Simulation summary

We ran r²SCAN on the tetragonal VW3Cr4 (110) surface (space group P4/mmm) (4.2 Å thick film) and found that its density of states within about 0.2 eV of the Fermi energy is 1.362 states/eV per atom.
When the V_Si⁰ defect in tetragonal Ta2Si (space group I4/mcm) (Si-rich conditions) is calculated with r²SCAN, the formation energy without structural relaxation is 3.85 eV and the Δμ_tot is 0.0 μ_B.
When Ba6Au3Bi (space group P21/m) is calculated with r²SCAN, the partial DOS of Ba 5d states at EF per eV and Ba atom is 0.63, the partial DOS of Au 5d states at EF per eV and Au atom is 0.020, the partial DOS of Bi 6s states at EF per eV and Bi atom is 0.019 and the partial DOS of Bi 6p states at EF per eV and Bi atom is 0.24.
We ran PET-OMat-S (machine-learned potential) on tetragonal Ru2AuGa4 (space group I4/mmm) and found that its lowest Γ-point phonon frequency excluding acoustic modes (imaginary reported as negative) is 41.46 cm^-1.
When tetragonal FrHF2 (space group I4/mcm) is calculated with r²SCAN, the E_hull is 0.0 meV atom⁻¹, the crystal density is 5.56 g/cc and the heat of formation with spin-orbit effects included is -2.365 eV/atom.
We ran SevenNet-l3i5 (machine-learned potential) on hexagonal Hf3Zr3FeBi2 (space group P-62m) and found that its lowest Γ-point phonon frequency excluding acoustic modes (imaginary reported as negative) is 42.48 cm^-1.
When BiSb (space group R-3c) is calculated with r2SCAN+rVV10, the heat of formation is 0.05 eV/atom.
When tetragonal Pt2AgGa (space group P4/mmm) is calculated with r²SCAN, the C11 is 285 GPa, the C12 is 113 GPa, the C13 is 143 GPa, the C33 is 227 GPa, the C44 is 60.5 GPa and the C66 is 41.5 GPa.
We ran r2SCAN+rVV10 shifted to the HSE06 gap on orthorhombic C14H22N2Sn (space group Cmcm) and found that its calculated energy difference ΔE (absorption onset minus band gap) is 0.53 eV, its optical absorption edge at 10 μm⁻¹ (direct transitions only) is 3.06 eV, its α_dir(589 nm) is 0.00 per μm and its maximum theoretical PV efficiency for a 0.5-micrometer-thick absorber (direct absorption only) is 3.2 %.
When triclinic NaReH2Cl8 (space group P-1) is calculated with r2SCAN+rVV10, the hole eff. mass (3° from [110]) is 1.1 m_e and the hole eff. mass (3° from [1−10]) is 4.6 m_e.
We ran vdW-DF-C09 on orthorhombic SrCu2O3 (space group Cmmm) (under an applied pressure of 10 GPa) and found that its atomic volume is 11.9 Å³ per atom.
We ran r²SCAN on cubic CdLa3O (space group Pm-3m) (uniaxially strained by -1% along [110]) (remark: doubtful) and found that its density of states within about 0.2 eV of the Fermi energy is 0.619 states/eV per atom.